At the PET-OMat-S (machine-learned potential) level, Ni4PdCo (space group C2/m, no. 12) (-1.5% uniaxial strain along [100]) shows a strain energy of 1.129 meV atom⁻¹ and a uniaxial normal stress (compression negative) of -2.031 GPa.

At the DFT-LDA level, ordered MgSe0.5Te0.5 (space group P3m1, no. 156) (-1% biaxial strain in the (0001) plane) shows a strain energy of 1.299 meV atom⁻¹ and a mean in-plane normal stress in the tension-positive convention of -0.706 GPa.

According to PET-OMat-S (machine-learned potential), Pd2YGe2 (space group I4/mmm, no. 139) (+0.5% uniaxial strain along [100]) has a strain energy of 0.118 meV atom⁻¹ and a uniaxial normal stress (compression negative) of 0.420 GPa.

According to PET-MAD-S 1.6 (machine-learned potential), Sn2Ir (space group Fm-3m, no. 225) (-0.8% biaxial strain in the (001) plane) has a strain energy of 1.212 meV atom⁻¹ and a mean in-plane normal stress in the tension-positive convention of -1.128 GPa.

According to r2SCAN meta-GGA, LiAgNaSb (space group P63mc, no. 186) (+1% biaxial strain in the (0001) plane, other dimensions held) has a strain energy of 1.236 meV atom⁻¹ and a mean in-plane normal stress in the tension-positive convention of 0.878 GPa.

At the SevenNet-l3i5 (machine-learned potential) level, Mn2CoGa (space group F-43m) (+2.4% biaxial strain in the (001) plane) shows a strain energy of 3.129 meV atom⁻¹ and a mean in-plane normal stress in the tension-positive convention of 1.675 GPa.

According to SevenNet-0 (machine-learned potential), Zr6CN5 (space group C2/m, no. 12) (+1% uniaxial strain along [010]) has a strain energy of 0.999 meV atom⁻¹ and a uniaxial normal stress (compression negative) of 2.562 GPa.

According to DFT (PBEsol), CdCN2 (space group R-3m, no. 166) (-2.4% biaxial strain in the (0001) plane, other dimensions held) has a strain energy of 9.552 meV atom⁻¹ and a mean in-plane normal stress in the tension-positive convention of -4.891 GPa.